Q: What does DFT (r2SCAN) give for the (10-11) face of Mg5Ta3N8 in R-3m (terminated by half a layer of Mg2Ta2, with 4 N beneath)?
A: The work function Φ is 4.0 eV.

Q: What does DFT (LDA) give for a two-dimensional (2D) nanosheet of Hf5Se6Te4?
A: The work function Φ is 5.1 eV.